Calculations on cubic Sr4TeS3 (Pm-3m, #221) with DFT-PBEsol yield a conventional cell volume of 234.4 Å³ and a number of formula units Z of 1.
Calculations on cubic AlNbO4 (aluminum niobate) (F-43m, #216) with mBEEF yield a unit-cell volume of 557.5 Å³ and a number of atoms in the cell of 24.
Calculations on monoclinic SnGeBi2Sb2Se8 (P2, #3) with MACE-MPA-0 (machine-learned potential) yield a unit-cell volume of 411.0 Å³ and a number of formula units Z of 1.
Calculations on tetragonal Sc2ZrPd3 intermetallic (P4/mmm, #123) with DFT-PBEsol yield a cell volume of 105.2 Å³ and a number of atoms in the cell of 6.
Calculations on tetragonal BaAu3Ge (barium gold germanide) (I4mm, #107) with PET-OMAD-S (machine-learned potential) yield a unit cell volume (10 atoms) of 227.4 Å³.
With DFT (r2SCAN), we obtain for Zn2SnSe4 (I-4) a unit cell volume (Z = 2) of 359.0 Å³.
Calculations on orthorhombic RbLiUS3 (rubidium lithium uranium sulfide) (Cmcm, #63) with r2SCAN+rVV10 yield a unit cell volume of 607.2 Å³, a number of atoms in the cell of 24 and a volume per atom of 25.30 Å³.
With DFT-PBE, we obtain for Ta2NbC3 (Immm) a unit-cell volume of 134.9 Å³ and a number of formula units Z of 2.
Calculations on AuIn4 (Ccce) with DFT-PBEsol yield a volume of the unit cell (20 atoms) of 482.3 Å³ and a volume per atom of 24.12 Å³.
Calculations on HgI2 (Pna21) with r2SCAN+D4 yield a unit cell volume (12 atoms) of 498.1 Å³.
Calculations on Cr3C (Immm) with DFT-PBEsol yield a conventional cell volume of 80.32 Å³ and a number of atoms in the cell of 8.
With r2SCAN+rVV10, we obtain for K2LiSbSe2S2 (Fmm2) a unit cell volume of 831.0 Å³ and a number of formula units Z of 4.
Calculations on orthorhombic In4NSb3 (Pmm2, #25) with DFT (r2SCAN) yield a unit cell volume (Z = 1) of 232.6 Å³.
Calculations on trigonal RuBr2 (ruthenium(II) bromide) (P-3m1, #164) with optB86b-vdW yield a unit cell volume of 68.52 Å³ and a number of atoms in the cell of 3.
Calculations on rhombohedral MnRhZrO5 (manganese rhodium zirconium oxide) (R3m, #160) with r2SCAN+U yield a cell volume (hexagonal axes, Z = 3) of 311.8 Å³.
Calculations on L12 Cu3Pt with PET-MAD-S 1.6 (machine-learned potential) yield a volume of the conventional unit cell of 50.05 Å³, a number of formula units Z of 1 and a volume per atom of 12.51 Å³.
With DFT-PBE, we obtain for cubic Na2CuScF6 (sodium copper scandium fluoride) (Fm-3m, #225) a unit cell volume of 591.4 Å³ and a number of atoms in the cell of 40.
Calculations on monoclinic SrHfP6 (strontium hafnium phosphide) (Cm, #8) with PET-MAD-S 1.6 (machine-learned potential) yield a unit cell volume of 311.0 Å³ and a number of atoms in the cell of 16.
Calculations on CrTiCN (Cm) with DFT-PBE yield a cell volume V of 74.93 Å³ and a number of formula units Z of 2.
With DFT (r2SCAN), we obtain for orthorhombic Sr3RhO5 (strontium rhodium oxide) (Pcca, #54) a unit cell volume of 1050 Å³ and a number of atoms in the cell of 72.
With rev-vdW-DF2, we obtain for cubic Cs2KIrBr6 (cesium potassium iridium bromide) (Fm-3m, #225) a cell volume of 1400 Å³ and a number of atoms in the cell of 40.
With PET-OMat-S (machine-learned potential), we obtain for rhombohedral TlBiS2 (thallium bismuth sulfide) (R3m, #160) a unit cell volume (hexagonal axes) of 336.9 Å³ and a number of formula units Z of 3.
With HISS, we obtain for orthorhombic TaNi2 intermetallic (Fmmm, #69) a unit-cell volume (12 atoms) of 152.5 Å³ and a volume per atom of 12.71 Å³.
Calculations on rhombohedral Na2BaPbBr6 (sodium barium lead bromide) (R3, #146) with r2SCAN+rVV10 yield a unit-cell volume (hexagonal axes) of 1006 Å³ and a number of atoms in the cell of 30.